Q: What does r²SCAN+D4 give for hexagonal GaInO3 (+2.25% shear strain between [0001] and [11-20]) (remark: without LO-TO splitting)?
A: The highest-frequency Γ mode without LO–TO splitting is 682 cm⁻¹.

Task: estimate the r²SCAN+rVV10 shifted to the HSE06 gap result for AgNbS4Tl2 in Fddd, orthorhombic.
Answer: theoretical offset of the absorption onset above the band gap 0.41 eV, direct absorption onset at α = 10 μm⁻¹ 3.16 eV, direct-transition absorption coefficient α(589 nm) 0.00 per μm and ideal PCE at 0.5 μm absorber thickness (direct transitions only) 5.7 %

Q: What does r²SCAN+rVV10 give for CrGeSe3 in R-3, rhombohedral?
A: The centroid of the occupied Se 4p PDOS (E_VBM = 0) is -2.54 eV.

Q: What does DFT-LDA give for InMgRhZr in F-43m, cubic?
A: The lowest optical phonon frequency at Γ (imaginary shown as negative) is 156.6 cm⁻¹.

Task: estimate the r²SCAN result for O2SSr2TeZn2 in P3m1, trigonal (at 300 K).
Answer: intragrain lattice thermal conductivity along a for a grain size of 100 nm 3.0 W/(m·K), intragrain lattice thermal conductivity along b for a grain size of 100 nm 3.0 W/(m·K) and κ_L along c in a single 100 nm grain 1.2 W/(m·K)

Task: estimate the r²SCAN+U shifted to the HSE06 gap result for Sr3Mn2NbO9 in P-3m1.
Answer: n_o(589 nm) 3.21 and refractive index n in the crystallographic c direction at λ = 589 nm 3.08

Task: estimate the r²SCAN result for Ag3Ni2Y2 in Cmmm, orthorhombic.
Answer: density of states at the Fermi energy 0.49 per eV per atom

Q: What does r²SCAN+rVV10 give for magnesium(0001) deposited on titanium disilicide (001) [Fddd]?
A: The work of separation W_sep is 1.63 J/m^2, the shortest nearest-neighbour distance across the interface is 2.60 Å and the Φ(Mg) − Φ(TiSi2) is 0.141 eV.

Q: What does r²SCAN+rVV10 give for F5NbOTl2 in I4mm, tetragonal?
A: The cell volume per atom is 18 Å^3/atom.

Task: estimate the r²SCAN+rVV10 result for CaGaLa2N in P4/mmm, tetragonal.
Answer: ε′(633 nm) 5.7 and imaginary part of the relative permittivity at 633 nm 18

Task: estimate the r²SCAN result for HfNi4P2 in P4_2/mnm, tetragonal.
Answer: Hf c-axis RMS displacement at 298 K 0.065 Å, rms displacement of Hf perpendicular to c at 298 K 0.068 Å, Ni c-axis RMS displacement at 298 K 0.070 Å, rms displacement of Ni perpendicular to c at 298 K 0.072 Å, P c-axis RMS displacement at 298 K 0.060 Å and rms displacement of P perpendicular to c at 298 K 0.068 Å

Task: estimate the HSE result for Na3LiZr2Se6 in C2/m.
Answer: theoretical bandgap 1.9 eV